DFT results

1. α-quartz SiO2 [P3221], Fe substituting for Si, 1 in 9: r²SCAN (remark: doubtful) substitution energy 6.43 eV
2. rhombohedral Ba$_{2}$BiO$_{6}$Ta, substitutional sodium impurity at the barium site, 1 out of 6: MACE-MPA-0 (machine-learned potential) substitution energy 3.02 eV
3. Cu3Au-type Pt$_{3}$V, substitutional zirconium impurity at the platinum site, 1 out of 24: SevenNet-l3i5 (machine-learned potential) substitution energy -1.33 eV
4. AlGa$_{3}$La$_{2}$Pt$_{4}$ [P-4m2], substitutional barium impurity at the lanthanum site, 1 out of 8: GGA-PBEsol substitution energy 1.14 eV